Simulation summary

Calculations on Pt4Zn3In (space group I4/mmm) with r2SCAN meta-GGA yield a ΔEf of -0.6 eV/atom.

With r2SCAN meta-GGA, we obtain for K2Co2PdSe4 (space group Fmmm) a V/N of 24 Å^3/atom.

Calculations on C4H4O4Pb (space group P21/c) with r2SCAN+rVV10 yield a C 2p orbital occupancy per atom of 2.5, a centre of gravity of the occupied C 2p states with respect to the top of the valence band of -5.18 eV, an O 2p orbital occupancy per atom of 4.7 and a centre of gravity of the occupied O 2p states with respect to the top of the valence band of -3.31 eV.

With r2SCAN meta-GGA, we obtain for LaNiC (space group P-1) an imaginary dielectric function ε2 (interband only) at 0.5 eV of 15, an imaginary dielectric function ε2 (interband only) at 0.75 eV of 10, an imaginary dielectric function ε2 (interband only) at 1 eV of 11, an imaginary dielectric function ε2 (interband only) at 1.25 eV of 16, an imaginary dielectric function ε2 (interband only) at 1.5 eV of 16 and an imaginary dielectric function ε2 (interband only) at 2 eV of 15.

With r2SCAN with HSE06 band edges, we obtain for La on Pr's site in Pr2(HPO3)3·H2O (space group P21/c) (site 4e at 0.32 0.08 0.27, in equilibrium with the phases into which the crystal would decompose) (remark: further charges may be stable) a formation energy in the 0 charge state with the Fermi level at the valence band maximum of 0.02 eV.

With r2SCAN shifted to the HSE06 gap, we obtain for K5Hf2F13 (space group C2/m) a refractive index extrapolated to infinite wavelength of 1.43, a high-frequency dielectric constant of 2.04, an optical constant n at 589 nm of 1.44, a static electronic birefringence of 0.011, a birefringence at 589 nm of 0.011 and an Abbe number Vd of 98.

Calculations on YSc2Mg3 (space group P4/mmm) with r2SCAN meta-GGA yield a m(Y) of 0.06 μ_B.

Calculations on NiCoO3 (space group P-1) with HSE06 hybrid DFT yield a calculated band gap Eg of 2.0 eV.

Calculations on Rb3SiS3 (space group C2/m) with r2SCAN+rVV10 shifted to the HSE06 gap yield a photon energy hν at the 1 per micron onset of direct absorption of 3.97 eV, a calculated blueshift of the absorption onset from the bandgap of 0.25 eV, a photon energy hν at the 10 per micron onset of direct absorption of 4.50 eV, an absorption coefficient at 589 nm from direct transitions of 0.00 per μm and a limiting efficiency of a 0.5-micrometre-thick solar cell based on the direct absorption spectrum of 0.0 %.

With r2SCAN+rVV10, we obtain for KZnAuSe2 (space group Cmme) a m*h,a of 0.16 m₀, a mh* (∥ b) of 1.9 m₀ and an effective hole mass along the crystallographic c axis of 2.1 m₀.

Calculations on SrPt3Si2 (space group P6/mmm) with r2SCAN meta-GGA yield a shortest Pt–Si bond length of 2.49 Å and a shortest Sr–Si bond length of 3.30 Å.

With r2SCAN+U, we obtain for Pb2YNpO6 (space group P21/c) a shortest Np–O bond length of 2.04 Å, a shortest Y–O bond length of 2.24 Å and a shortest Pb–O bond length of 2.38 Å.

Calculations on Ti2MoCo (space group Fm-3m) with r2SCAN meta-GGA yield a B0 of 171 GPa.

With r2SCAN+rVV10, we obtain for ZrTeSe2 (space group P21/m) an E_exf per unit area of 21.7 meV/Å^2, an E_exfol/atom of 57 meV per atom and an IE (monolayer) of 5.12 eV.

With r2SCAN meta-GGA, we obtain for Sc2MnZn3 (space group P63/mmc) a hyperbolic window width of 0.00 eV and an avg. Im ε_inter for λ from 800 to 2500 nm of 35.

Calculations on a BeS(111)B/WSe2(0001) junction with r2SCAN+rVV10 yield an ideal work of separation (W_sep) of 0.55 J m⁻², a shortest interfacial contact distance of 2.26 Å and an interface dipole (ID) of 1.24 eV.

With v2-sregTM, we obtain for CuF (space group I4/mmm) an electronic density of states near the Fermi level (within about 0.2 eV) of 0.492 states/eV per atom, a Fermi velocity averaged over the Fermi surface of 2.041 10⁵ m/s, a spin polarization near the Fermi level of -62.04 % and a maximum site-projected spin moment of 0.092 μ_B.

With r2SCAN with HSE06 band edges, we obtain for La at the Ca position in BaCa2MgSi2O8 (space group P-3) (remark: further charges may be stable) an unpaired electron count at charge +1 of 0.00 and an unpaired electron count at charge 0 of 1.

With DFT (PBEsol), we obtain for Cu4AgAl5 (space group P4/mmm) an electronic density of states near the Fermi level (within about 0.2 eV) of 0.330 states/eV per atom.

Calculations on TiFeNiIr (space group Pmmm) with r2SCAN meta-GGA yield a titanium 3d density of states at the Fermi energy per eV per titanium atom of 0.41, an iron 3d density of states at the Fermi energy per eV per iron atom of 0.83, a nickel 3d density of states at the Fermi energy per eV per nickel atom of 0.37 and an iridium 5d density of states at the Fermi energy per eV per iridium atom of 0.31.

Calculations on Ga at the Zn position (site 1 of 2) in ZnTe (space group Pmmn) (substituted fraction x = 1/12) with HSE06 hybrid DFT (remark: doubtful: it includes the strain energy of another functional's geometry) yield a ΔE_sub of 1.3 eV.

With r2SCAN meta-GGA, we obtain for CuGaAl (space group P42/mmc) a Fermi-level density of states of 0.28 per eV per atom.

Calculations on Li at the Cd position in MgCd7Te8 (space group F-43m) (Wyckoff site 24g, x = 0.0, y = 0.25, z = 0.25) with HSE06 hybrid DFT yield a (0/-) CTL above the VBM of 0.09 eV and a (0/-) CTL below the CBM of 1.67 eV.

With r2SCAN+rVV10, we obtain for RbAg2PSe4 (space group I-42m) a centre of gravity of the occupied Se 4p states with respect to the top of the valence band of -3.20 eV.

With HSE06 hybrid DFT, we obtain for a LiZrSe2(11-20) slab (space group P-3m1) (t_film = 11.0 Å) (remark: doubtful: it includes the strain energy of another functional's geometry) an E_surf of 0.6 J m⁻².

With r2SCAN shifted to the HSE06 gap, we obtain for Sr2Zn(BO3)2 (space group C2/m) a refractive index at 589 nm at 10° to the c axis of 1.73, an index of refraction along b at a wavelength of 589 nm of 1.78 and a refractive index at 589 nm for light polarized at 17° to a of 1.79.

Calculations on La2TiN3 (space group Immm) with r2SCAN meta-GGA yield a ΔEf of -1.6 eV/atom.

With DFT (PBEsol), we obtain for NbWMo2 (space group F-43m) (remark: without LO-TO splitting) a highest Γ-point phonon frequency of 248 1/cm.

Calculations on AgMo2O2(PO4)(P2O7) (space group P21/c) with r2SCAN+U yield an average QTAIM charge of Ag of 0.80 e, an average QTAIM charge of Mo of 2.71 e, an average QTAIM charge of P of 3.90 e and an average QTAIM charge of O of -1.38 e.

Calculations on GaBP2 (space group P-4m2) (-0.8% [100] uniaxial strain) with GW (G₀W₀@HSE06) yield a calculated lowest direct bandgap of 1.675 eV.

Calculations on C19H16ClNO3 (space group P21) with r2SCAN+rVV10 yield a ΔE(VB1–VB2) of 0.00 eV.

Calculations on AuF (space group Pnma) (at T = 600 K) with r2SCAN+rVV10 yield a grain-interior phonon thermal conductivity parallel to a at 100 nm grain size of 1.1 W/(m K), a κL along b in a single 100 nm grain of 8.4 W/(m K) and a grain-interior phonon thermal conductivity parallel to c at 100 nm grain size of 0.86 W/(m K).